* YSc2 (C2/m): r2SCAN closest Sc–Sc contact distance 3.23 angstrom, Y–Sc nearest-neighbor distance 3.32 angstrom
* UIr2Si2 (P4/nmm): r2SCAN Ir–Si nearest-neighbor distance 2.36 angstrom, U–Ir nearest-neighbor distance 3.14 angstrom